Computed values

Task: estimate the DFT-r2SCAN result for V(B)-mediated Y(B) diffusion in cubic BAs (F-43m) (zinc-blende, q = -3) (remark: In r2SCAN the search met a form with two or more host atoms on other elements' sites, 1.8 eV under the path's top).
Answer: migration barrier (in all three dimensions) 3.35 eV

Q: What does DFT-r2SCAN give for monoclinic Ba3Zn4Si2(1 0 0) (C2/m) (terminated by a half-occupied layer of Ba over Zn and Si)?
A: The surface energy is 0.7 J/m².

Q: What does DFT (LDA) give for tetragonal CrPt5P (P4/mmm) (spins antiparallel between neighbouring (100) planes) (remark: doubtful: it includes the strain energy of another functional's geometry)?
A: The energy relative to the ferromagnetic start is 117.3 meV per Cr atom.

Q: What does r2SCAN shifted to the HSE06 gap give for monoclinic SrNb(PO4)2 (C2/m)?
A: The calculated onset above band gap is 0.11 eV, the onset of direct absorption at 10 per μm is 3.52 eV, the direct absorption at 589 nm is 0.00 per μm and the efficiency of an ideal solar cell 0.5 μm thick by direct absorption is 4.9 %.

Task: estimate the DFT-r2SCAN result for Sc4Ag3Au2 (P-3m1).
Answer: mean Bader charge (Sc) 1.57 e, mean Bader charge (Ag) -0.89 e and mean Bader charge (Au) -1.81 e

Q: What does r2SCAN+rVV10 give for triclinic C10H6Cl3NO2S (P-1)?
A: The mean Bader charge (C) is 0.30 e, the mean Bader charge (H) is 0.05 e, the mean Bader charge (O) is -1.18 e, the mean Bader charge (N) is -1.37 e, the mean Bader charge (S) is 0.95 e and the mean Bader charge (Cl) is -0.18 e.

Q: What does DFT-r2SCAN give for LiNbO3-type LiTaO3 ((10-10) biaxial strain, ε = -0.8%)?
A: The energy relative to the unstrained cell is 1.307 meV/atom and the mean in-plane stress, positive in tension is -2.513 GPa.

Task: estimate the DFT-r2SCAN result for monoclinic Sc6PtAs2S3 (C2/m).
Answer: elastic constant (C44) 80.6 GPa, elastic constant (C55) 41.8 GPa, elastic constant (C66) 43.8 GPa, elastic constant (C15) 15.3 GPa, elastic constant (C25) -9.6 GPa and elastic constant (C35) -7.0 GPa

Task: estimate the r2SCAN+U result for V3MoO6 (R3).
Answer: density 5.40 g/cm³ and energy above competing phases 14 meV/atom

Task: estimate the DFT-PBEsol result for CdInGaSe2Te2 (C2) (at 4 GPa).
Answer: lowest optical phonon at the zone centre (negative if imaginary) 47.10 cm⁻¹

Task: estimate the sX-LDA result for CuInHf2O6 (R3).
Answer: calculated smallest direct gap 3.708 eV

Task: estimate the DFT-r2SCAN result for Nb2VFe (P4/mmm).
Answer: states at the Fermi level 0.76 per eV per atom

Q: What does r2SCAN+U shifted to the HSE06 gap give for monoclinic CaVSi2O7 (C2)?
A: The refractive index at 589 nm (at 40° from c) is 1.86, the refractive index at 589 nm (along b) is 1.89 and the refractive index at 589 nm (at 30° from a) is 2.01.

Q: What does r2SCAN+U and HSE06 give for monoclinic MoO(PO4) (Cc) (remark: signs depend on the cell's orientation)?
A: The piezoelectric stress coefficient (e11) is -0.03 C/m², the piezoelectric stress coefficient (e12) is -0.03 C/m², the piezoelectric stress coefficient (e13) is 0.66 C/m², the piezoelectric stress coefficient (e15) is 0.62 C/m², the piezoelectric stress coefficient (e24) is -0.01 C/m² and the piezoelectric stress coefficient (e26) is -0.01 C/m².

Task: estimate the r2SCAN+SOC result for SrCa3Ir2Ag2N2 (Fmmm).
Answer: volume 20 Å³ per atom

Q: What does r2SCAN+rVV10 and r2SCAN give for AgPb4O4Cl (P4/n)?
A: The electron Frohlich coupling is 1.59, the electron polaron binding is 67 meV, the electron polaron mass is 0.83 m_e, the hole Frohlich coupling is 2.09, the hole polaron binding is 88 meV and the hole polaron mass is 1.4 m_e.

Task: estimate the DFT-r2SCAN result for tetragonal GdU4N4S5 (I4/mmm).
Answer: energy of formation -1.9 eV per atom

Q: What does DFT-r2SCAN give for rhombohedral MnRh4Ge2 (R-3m)?
A: The electrons per atom (filled shells, Ge 4p) is 2.7 and the band centre from the Fermi level (filled shells, Ge 4p) is -4.34 eV.

Task: estimate the r2SCAN+U result for triclinic SrVMoO6 (P1) (T = 600 K).
Answer: median speed (heat carriers along the worst direction) 1.9 km/s and median lifetime (heat carriers along the worst direction) 3.1 ps

Q: What does DFT-r2SCAN give for monoclinic KVP2S7 (C2) (T = 300 K)?
A: The lattice thermal conductivity (a) is 0.92 W/(m K), the lattice thermal conductivity (b) is 0.52 W/(m K) and the lattice thermal conductivity (c) is 0.25 W/(m K).

Q: What does r2SCAN with spin–orbit coupling give for p-type conduction in tetragonal ordered Mg0.25Cd0.25Zn0.5Se (I-42m)?
A: The Seebeck coefficient at 300 K (doping 1e+18 per cm³) is 522 μV/K, the Seebeck coefficient at 300 K (doping 1e+19 per cm³) is 329 μV/K, the Seebeck coefficient at 300 K (doping 1e+20 per cm³) is 157 μV/K and the Seebeck coefficient at 300 K (doping 1e+21 per cm³) is 54 μV/K.

Q: What does DFT-r2SCAN give for the (100) surface of Cu2Sc2O5 (Pna21) (ending in O over Cu, Sc and O)?
A: The calculated gap at face is 0.64 eV.

Task: estimate the r2SCAN+rVV10 result for Sn4Sb2AsSe (Fmm2).
Answer: mean Bader basin volume (Sn) 24.4 Å³, mean Bader basin volume (Sb) 30.8 Å³, mean Bader basin volume (As) 27.9 Å³ and mean Bader basin volume (Se) 30.1 Å³

Q: What does DFT-r2SCAN give for orthorhombic SrLaPt2In4 (Amm2)?
A: The unscreened plasma energy of free electrons is 3.64 eV, the least unscreened plasma energy over polarisations is 3.46 eV, the lowest plasmon is 12.01 eV, the sunlight absorbed by an opaque piece is 43 %, the daylight through a 10 nm film is 22 % and the width of hyperbolic range is 0.00 eV.